Computed values

With r²SCAN+rVV10, we obtain for Cu3Nb2N3S (P1) a unit-cell volume (72 atoms) of 857.5 Å³.

Calculations on silver cadmium gallium selenide (AgCd2GaSe4) (Cm) with SevenNet-0 (machine-learned potential) yield a unit cell volume (Z = 2) of 448.1 Å³.

With r²SCAN+rVV10, we obtain for indium oxyiodide (Pmmn) a unit-cell volume of 144.8 Å³ and a number of atoms in the cell of 6.

With MS-B86bl, we obtain for yttrium scandium silicide (YScSi2) (Amm2) a cell volume V of 161.2 Å³ and a number of formula units Z of 2.

Calculations on CaPbCdO2I2 (Cm) with DFT-r2SCAN yield a unit cell volume of 350.6 Å³ and a number of formula units Z of 2.

Calculations on barium zirconium lead oxide (Ba2ZrPbO6) (P4/mmm) with DFT-r2SCAN yield a conventional cell volume (Z = 1) of 152.8 Å³.

With DFT-PBEsol, we obtain for cadmium ferrite (I41/amd) a unit cell volume (28 atoms) of 324.1 Å³.

With SevenNet-l3i5 (machine-learned potential), we obtain for Pb5CdS4Se2 (C2/m) a conventional cell volume (24 atoms) of 649.1 Å³ and a volume per atom of 27.05 Å³.

With DFT-PBEsol, we obtain for cesium rubidium barium iodide (CsRb3Ba4I12) (Pm) a cell volume of 919.4 Å³ and a number of atoms in the cell of 20.

With PET-OMAD-S (machine-learned potential), we obtain for La2S3 (Pnma) a volume of the unit cell (Z = 4) of 493.9 Å³.

Calculations on uranium niobium boride (UNb2B4) (Immm) with DFT-r2SCAN yield a volume of the conventional unit cell of 164.5 Å³ and a number of atoms in the cell of 14.

Calculations on Ag2CdSiS2Se2 (P1) with DFT-PBEsol yield a volume of the conventional unit cell of 185.2 Å³ and a number of formula units Z of 1.

With DFT-r2SCAN, we obtain for strontium chromium sulfide (SrCr6S8) (R-3) a conventional cell volume (hexagonal axes) of 849.2 Å³ and a number of atoms in the cell of 45.

With PET-OMat-S (machine-learned potential), we obtain for the Cu-Rh-Co-Al compound Cu3RhCo2Al6 (Cmmm) a volume of the unit cell of 305.2 Å³, a number of formula units Z of 2 and a volume per atom of 12.72 Å³.

With r²SCAN+rVV10, we obtain for Mo3S5Se (Cm) a volume of the conventional unit cell (Z = 2) of 336.2 Å³.

With DFT-r2SCAN, we obtain for zirconium germanide (Zr2Ge3) (Fmmm) a cell volume (Z = 8) of 746.8 Å³ and a volume per atom of 18.67 Å³.

Calculations on the V-Hf-Ga compound V3Hf4Ga (Pmmm) with MACE-MPA-0 (machine-learned potential) yield a volume of the unit cell of 144.0 Å³, a number of atoms in the cell of 8 and a volume per atom of 18.00 Å³.

With PET-OMat-S (machine-learned potential), we obtain for gold vanadium telluride (AuVTe2) (P-3m1) (remark: not the ground state) a cell volume of 94.69 Å³ and a number of atoms in the cell of 4.

With DFT-r2SCAN, we obtain for w-boron arsenide a unit-cell volume of 54.73 Å³, a number of atoms in the cell of 4 and a volume per atom of 13.68 Å³.

With DFT-r2SCAN, we obtain for AgAlS2O8 (C2/m) a unit cell volume of 287.9 Å³, a number of formula units Z of 2 and a volume per atom of 12.00 Å³.

Calculations on potassium gold zirconium telluride (K2Au2ZrTe4) (C222) with DFT-r2SCAN yield a cell volume (Z = 2) of 587.9 Å³.

Calculations on Zr2PbGeS6Se2 (Cm) with r²SCAN+rVV10 yield a unit-cell volume (Z = 2) of 569.2 Å³ and a volume per atom of 23.72 Å³.

With MACE-MPA-0 (machine-learned potential), we obtain for rock-salt BaS (Fm-3m) a unit-cell volume of 270.0 Å³ and a number of atoms in the cell of 8.

With r²SCAN+rVV10, we obtain for Au2UTe6 (C2/m) a unit cell volume of 1090 Å³, a number of atoms in the cell of 36 and a volume per atom of 30.27 Å³.